DFT results

DFT (r2SCAN) gives a neutral O-site vacancy (V_O) in tetragonal Na5ErMo4O16 (I41/a) (remark: 4f moments left out) a change of the net moment by a vacancy of 0.00 μB.